Formula & Space group & System & Method & Average displacement of first-nearest-neighbor atoms away from the defect site [angstrom] & Maximum host-atom displacement Δr_max [angstrom] \\
\hline
CdSnWO6 & P42nm & neutral O vacancy (3-fold site), 36-atom cell & r2SCAN & -0.198 & 0.482 \\